We ran r2SCAN+rVV10 on Pd₂B(101) [Pnnm] deposited on BiGaO₃(001) [Pcca] (remark: this method failed a lab check: work of separation) and found that its interface separation energy is 1.77 J/m2.

We ran r2SCAN+rVV10 on Na₄OI₂(001) [I4/mmm] deposited on ZrSiO₄(110) [I4₁/amd] and found that its interface separation energy is 0.313 J/m2, its shortest interatomic distance across the interface is 2.48 Å and its dipole potential step across the interface is -0.344 eV.

When VTc(110) [Pm3̄m] deposited on Cu₂O(110) [Pn3̄m] is calculated with r2SCAN+rVV10 (remark: this method failed a lab check: work of separation), the interface separation energy is 3.29 J/m2.

When Fe(110) on LaScO3(100) (orthorhombic perovskite structure) is calculated with r2SCAN+rVV10 (remark: this method failed a lab check: a work of adhesion's change between two substrates), the work of interfacial separation per unit area is 1.80 J/m2, the Wad (capped at 2γ_metal) is 1.80 J/m2 and the contact angle is 111 °.